Ba5SrPd (space group Immm, no. 71)
functional: DFT-r2SCAN
calculated band gap: 0.00 eV